Calculated properties

orthorhombic ZnInRhO4 in Imma, no. 74 | r2SCAN | average partial charge on zinc by Bader partitioning 1.34 e | average partial charge on indium by Bader partitioning 1.95 e | average partial charge on rhodium by Bader partitioning 1.33 e | average partial charge on oxygen by Bader partitioning -1.15 e
triclinic HgSe2·2NH3 in P-1, no. 2 | r2SCAN+rVV10 | average partial charge on mercury by Bader partitioning 0.50 e | average partial charge on nitrogen by Bader partitioning -1.13 e | average partial charge on hydrogen by Bader partitioning 0.38 e | average partial charge on selenium by Bader partitioning -0.27 e
hexagonal LaPtGa in P-6m2, no. 187 | r2SCAN | average partial charge on lanthanum by Bader partitioning 1.60 e | average partial charge on platinum by Bader partitioning -1.48 e | average partial charge on gallium by Bader partitioning -0.12 e
triclinic HgBe2In2I6 in P-1, no. 2 | r2SCAN+rVV10 | average partial charge on mercury by Bader partitioning -0.06 e | average partial charge on beryllium by Bader partitioning 1.62 e | average partial charge on indium by Bader partitioning 0.67 e | average partial charge on iodine by Bader partitioning -0.75 e
monoclinic Rb3PbF7 in Cm, no. 8 | r2SCAN | average partial charge on rubidium by Bader partitioning 0.92 e | average partial charge on lead by Bader partitioning 2.49 e | average partial charge on fluorine by Bader partitioning -0.75 e
orthorhombic Nb3Mn4B7 in Cmcm, no. 63 | r2SCAN | average partial charge on niobium by Bader partitioning 1.42 e | average partial charge on manganese by Bader partitioning 0.38 e | average partial charge on boron by Bader partitioning -0.83 e
NH4Fe(SO4)2 in R3 | r2SCAN+U+rVV10 | average partial charge on nitrogen by Bader partitioning -1.15 e | average partial charge on hydrogen by Bader partitioning 0.50 e | average partial charge on iron by Bader partitioning 2.08 e | average partial charge on sulfur by Bader partitioning 4.10 e | average partial charge on oxygen by Bader partitioning -1.39 e
Sr2Rh3Ge5 in Ibam | r2SCAN | average partial charge on strontium by Bader partitioning 1.36 e | average partial charge on rhodium by Bader partitioning -0.73 e | average partial charge on germanium by Bader partitioning -0.11 e
Y5InSe4 in I4/m | r2SCAN+rVV10 | average partial charge on yttrium by Bader partitioning 1.69 e | average partial charge on indium by Bader partitioning -2.05 e | average partial charge on selenium by Bader partitioning -1.60 e
triclinic RbTiSn2Cl8 in P-1, no. 2 | r2SCAN+U+rVV10 | average partial charge on rubidium by Bader partitioning 0.89 e | average partial charge on titanium by Bader partitioning 1.91 e | average partial charge on tin by Bader partitioning 1.35 e | average partial charge on chlorine by Bader partitioning -0.69 e
PbUO2(SeO3)2 in Pmc21 | r2SCAN | average partial charge on lead by Bader partitioning 1.54 e | average partial charge on uranium by Bader partitioning 3.09 e | average partial charge on selenium by Bader partitioning 2.11 e | average partial charge on oxygen by Bader partitioning -1.11 e
triclinic AlVO4 in P-1, no. 2 | r2SCAN | average partial charge on aluminum by Bader partitioning 2.60 e | average partial charge on vanadium by Bader partitioning 2.32 e | average partial charge on oxygen by Bader partitioning -1.23 e
orthorhombic Ta2As in Pnnm, no. 58 | r2SCAN | average partial charge on tantalum by Bader partitioning 0.71 e | average partial charge on arsenic by Bader partitioning -1.42 e
monoclinic Sr3Cu3(PO4)4 in C2/c, no. 15 | r2SCAN+U | average partial charge on strontium by Bader partitioning 1.70 e | average partial charge on copper by Bader partitioning 1.30 e | average partial charge on phosphorus by Bader partitioning 3.87 e | average partial charge on oxygen by Bader partitioning -1.53 e
HfNiAl in P-62m | r2SCAN | average partial charge on hafnium by Bader partitioning 1.51 e | average partial charge on nickel by Bader partitioning -2.59 e | average partial charge on aluminum by Bader partitioning 1.07 e
tetragonal Cs2MgBr4 in I4/mmm, no. 139 | r2SCAN+rVV10 | average partial charge on cesium by Bader partitioning 0.85 e | average partial charge on magnesium by Bader partitioning 1.72 e | average partial charge on bromine by Bader partitioning -0.85 e
cubic Cs2AgBiCl6 | r2SCAN+rVV10 | average partial charge on cesium by Bader partitioning 0.89 e | average partial charge on silver by Bader partitioning 0.66 e | average partial charge on bismuth by Bader partitioning 1.71 e | average partial charge on chlorine by Bader partitioning -0.69 e
rhombohedral K4BiIn3O8 in R-3m, no. 166 | r2SCAN | average partial charge on potassium by Bader partitioning 0.82 e | average partial charge on bismuth by Bader partitioning 1.82 e | average partial charge on indium by Bader partitioning 1.86 e | average partial charge on oxygen by Bader partitioning -1.34 e
tetragonal Rh6IrPt in P4/mmm, no. 123 | r2SCAN | average partial charge on rhodium by Bader partitioning 0.08 e | average partial charge on iridium by Bader partitioning -0.14 e | average partial charge on platinum by Bader partitioning -0.34 e
tetragonal Ca3LaZn4 in P4/mmm, no. 123 | r2SCAN | average partial charge on calcium by Bader partitioning 1.30 e | average partial charge on lanthanum by Bader partitioning 1.10 e | average partial charge on zinc by Bader partitioning -1.25 e
rhombohedral Ir3Pt in R-3m, no. 166 | r2SCAN | average partial charge on iridium by Bader partitioning 0.03 e | average partial charge on platinum by Bader partitioning -0.10 e
orthorhombic VCrB in Pnma, no. 62 | r2SCAN | average partial charge on vanadium by Bader partitioning 1.07 e | average partial charge on chromium by Bader partitioning 0.34 e | average partial charge on boron by Bader partitioning -1.41 e
orthorhombic Sr4Pd3Pt in Pmm2, no. 25 | r2SCAN | average partial charge on strontium by Bader partitioning 1.31 e | average partial charge on palladium by Bader partitioning -1.24 e | average partial charge on platinum by Bader partitioning -1.51 e
monoclinic KH2PO4 in P2_1, no. 4 | r2SCAN | average partial charge on potassium by Bader partitioning 0.90 e | average partial charge on hydrogen by Bader partitioning 0.66 e | average partial charge on phosphorus by Bader partitioning 3.86 e | average partial charge on oxygen by Bader partitioning -1.52 e
Sc3Ru3GeAs2 in P-62m | r2SCAN | average partial charge on scandium by Bader partitioning 1.61 e | average partial charge on ruthenium by Bader partitioning -0.70 e | average partial charge on germanium by Bader partitioning -0.16 e | average partial charge on arsenic by Bader partitioning -1.29 e
tetragonal ordered Ba0.75Ca0.25Mg in P4/mmm, no. 123 | r2SCAN | average partial charge on barium by Bader partitioning 0.89 e | average partial charge on calcium by Bader partitioning 1.19 e | average partial charge on magnesium by Bader partitioning -0.97 e
monoclinic VS3 in P2_1/m, no. 11 | r2SCAN+rVV10 | average partial charge on vanadium by Bader partitioning 1.57 e | average partial charge on sulfur by Bader partitioning -0.52 e
orthorhombic Ti3Pd2Pt3 in Immm, no. 71 | r2SCAN | average partial charge on titanium by Bader partitioning 1.60 e | average partial charge on palladium by Bader partitioning -0.50 e | average partial charge on platinum by Bader partitioning -1.27 e
tetragonal Ca2Ni4GeSi3 in P-4m2, no. 115 | r2SCAN | average partial charge on calcium by Bader partitioning 1.38 e | average partial charge on nickel by Bader partitioning -0.62 e | average partial charge on germanium by Bader partitioning -0.14 e | average partial charge on silicon by Bader partitioning -0.04 e
Ca2Ni4Ga3Ge in P-4m2 | r2SCAN | average partial charge on calcium by Bader partitioning 1.40 e | average partial charge on nickel by Bader partitioning -0.57 e | average partial charge on gallium by Bader partitioning -0.08 e | average partial charge on germanium by Bader partitioning -0.30 e
rhombohedral SrY2Pt9 in R-3m, no. 166 | r2SCAN | average partial charge on strontium by Bader partitioning 1.43 e | average partial charge on yttrium by Bader partitioning 1.84 e | average partial charge on platinum by Bader partitioning -0.57 e
hexagonal Y3Mg3CuAg2 in P-62m, no. 189 | r2SCAN | average partial charge on yttrium by Bader partitioning 1.54 e | average partial charge on magnesium by Bader partitioning 1.22 e | average partial charge on copper by Bader partitioning -3.13 e | average partial charge on silver by Bader partitioning -2.57 e